tetragonal PbCd4S4Se (I-4m2, tetragonal) (+3% (100) biaxial strain, out-of-plane dimension fixed) was studied in PBE+D3, where its mean electron effective mass equals 0.19 electron masses.

tetragonal Ca4NSbBr2 (I-4m2, tetragonal) (at a pressure of 1 GPa) was studied in GGA-PBEsol, where its mean electron effective mass equals 0.40 electron masses.

rock-salt SrS (+1.5% (001) biaxial strain) was studied in GGA-PBEsol (remark: doubtful), where its mean electron effective mass equals 0.41 electron masses.

trigonal Al3PAs2 (P3m1, trigonal) (sheared by +1.5% between the [11-20] and [0001] axes) was studied in PBE+D3 (remark: doubtful), where its mean electron effective mass equals 0.33 electron masses.

An ultrathin sheet of ordered MoS0.5Se1.5 (in-plane ε_xx = ε_yy = -0.75%) was studied in r²SCAN, where its mean electron effective mass equals 0.53 electron masses.

MgGa2GeN4 (I-4) was studied in GGA-PBEsol, where its mean electron effective mass equals 0.19 electron masses.

half-Heusler ScNiSb (F-43m, cubic) was studied in LDA (VWN) (remark: doubtful: the gap is so narrow that the bands may be inverted), where its mean electron effective mass equals 0.83 electron masses.

Within PW91, monoclinic HfMoO5 (Pm, monoclinic) (+1.5% (001) biaxial strain, out-of-plane dimension fixed) (remark: doubtful) is found to have a mean electron effective mass of 1.24 electron masses.